formula & space group & functional & unit cell volume [Å³] & number of formula units Z \\
\hline
Sn4PbSe5 & I4/mmm, tetragonal & GGA-PBEsol & 534.1 & 2 \\